Calculated properties

At the PBEsol level, Co1 Ni2 Si6 [I4/mmm] shows a cell volume V (Z = 2) of 230.9 Å³.
According to SevenNet-0 (machine-learned potential), As1 La2 S1 [P4/mmm] has a cell volume V (Z = 1) of 109.5 Å³.
According to r2SCAN, face-centered cubic iridium has a cell volume V (4 atoms) of 57.19 Å³.
At the MS0 level, BaCu2Al [R-3m] shows a cell volume V (hexagonal axes, Z = 3) of 272.1 Å³ and a volume per atom of 22.67 Å³.
At the PBEsol+D3(BJ) level, rock-salt burnt lime shows a cell volume V (Z = 4) of 106.0 Å³.
At the r2SCAN level, A-type dysprosium sesquioxide shows a cell volume V (Z = 1) of 67.25 Å³.
According to HSE06, Ga1 O6 Y3 [Cmc21] has a cell volume V (40 atoms) of 528.4 Å³ and a volume per atom of 13.21 Å³.
At the r2SCAN level, C8 Sc1 Zr7 [Fm-3m] shows a cell volume V (Z = 4) of 833.9 Å³.
According to HSE06, Ag1 Ni2 Sn1 [P63/mmc] has a cell volume V of 121.8 Å³ and a number of formula units Z of 2.
At the r2SCAN level, Hg2 Mg2 Se1 Te3 [P3m1] shows a cell volume V of 265.3 Å³ and a number of formula units Z of 1.
At the r2SCAN level, Co1 Ni2 Pt3 Si3 [Imm2] shows a cell volume V of 240.8 Å³, a number of formula units Z of 2 and a volume per atom of 13.38 Å³.
At the r2SCAN level, Ni2 Si3 [P63/mmc] shows a cell volume V of 128.3 Å³ and a number of atoms in the cell of 10.
At the MACE-MPA-0 (machine-learned potential) level, Ge1 Pt3 Si3 Ti1 [Pm] shows a cell volume V (Z = 1) of 125.1 Å³.
According to r2SCAN, C2 P13 [R-3m] has a cell volume V (hexagonal axes, Z = 3) of 797.1 Å³.
According to r2SCAN+rVV10, I7 Sc3 Te1 [P3m1] has a cell volume V of 398.1 Å³, a number of atoms in the cell of 11 and a volume per atom of 36.19 Å³.
At the r2SCAN level, Cr1 S3 Th1 [Pnma] shows a cell volume V (Z = 4) of 416.2 Å³ and a volume per atom of 20.81 Å³.
According to TPSS, wurtzite ZnTe [P63mc] has a cell volume V (Z = 2) of 116.3 Å³.
According to r2SCAN+rVV10, B1 Sc4 Se3 [Cmmm] has a cell volume V (Z = 2) of 303.4 Å³.
According to r2SCAN, Sr3In2Ge3O12 garnet has a cell volume V of 2147 Å³ and a number of formula units Z of 8.
At the r2SCAN level, Au1 O6 Sb1 Sr2 [C2/m] shows a cell volume V of 286.2 Å³, a number of atoms in the cell of 20 and a volume per atom of 14.31 Å³.
According to PBEsol, MgPd2Al [Fm-3m] has a cell volume V (16 atoms) of 234.5 Å³.
At the r2SCAN level, Re1 Tc3 Y2 [P63/mmc] shows a cell volume V of 220.6 Å³, a number of atoms in the cell of 12 and a volume per atom of 18.38 Å³.
At the MACE-MPA-0 (machine-learned potential) level, Co6 Ga1 Ge1 Sc8 [I4/mmm] shows a cell volume V (Z = 2) of 516.1 Å³.
According to HSE06, vacancy-ordered double perovskite cesium hexabromostannate(IV) [Fm-3m] has a cell volume V of 1404 Å³, a number of formula units Z of 4 and a volume per atom of 38.99 Å³.
At the r2SCAN+rVV10 level, Cl1 Sc1 Te1 [C2/m] shows a cell volume V (Z = 4) of 341.8 Å³.
At the r2SCAN level, Li4NBr [R-3m] shows a cell volume V (hexagonal axes, 18 atoms) of 245.0 Å³.
At the PBE level, w-boron nitride [P63mc] shows a cell volume V of 23.94 Å³, a number of atoms in the cell of 4 and a volume per atom of 5.985 Å³.
At the HSEsol level, Ag1 As4 Au2 Ba4 Cu1 [Imm2] shows a cell volume V of 626.8 Å³ and a number of atoms in the cell of 24.
At the PBEsol level, In1 Sc2 Zn1 [Fm-3m] shows a cell volume V (16 atoms) of 317.0 Å³.
At the r2SCAN+D3(BJ)-ATM level, Cd1 O4 Zn3 [R3m] shows a cell volume V (hexagonal axes, 24 atoms) of 304.7 Å³ and a volume per atom of 12.70 Å³.
According to r2SCAN, In6 N1 Sb5 [Pmmm] has a cell volume V (Z = 1) of 304.8 Å³ and a volume per atom of 25.40 Å³.
According to PET-OMAD-S (machine-learned potential), diniobium pentoxide [Pmmn] has a cell volume V of 195.1 Å³ and a number of formula units Z of 2.